Br₆KRbU (P-31c, #163); r²SCAN+U; mean net atomic charge of Rb from Bader analysis 0.88 e; mean net atomic charge of K from Bader analysis 0.86 e; mean net atomic charge of U from Bader analysis 2.28 e; mean net atomic charge of Br from Bader analysis -0.67 e
Ag₅In₃Mg₂ (C2/m, #12); r²SCAN; mean net atomic charge of Mg from Bader analysis 1.52 e; mean net atomic charge of Ag from Bader analysis -0.59 e; mean net atomic charge of In from Bader analysis -0.04 e